Computed values

At the r²SCAN level, a random alloy of Sn0.738Si0.262O2 in P42/mnm shows a mean nearest neighbour distances (Sn–O) of 2.05 Å and a mean nearest neighbour distances (Si–O) of 1.84 Å.